Compound & Symmetry & Method & Result \\
\hline
SiSn & P6$_3$mc, hexagonal & DFT (PBEsol) & conventional cell volume 107.4 Å³; number of formula units Z 2; volume per atom 26.86 Å³ \\
Mg2PtGaO6 & R3 & r2SCAN-L & cell volume (hexagonal axes) 309.2 Å³; number of atoms in the cell 30; volume per atom 10.31 Å³ \\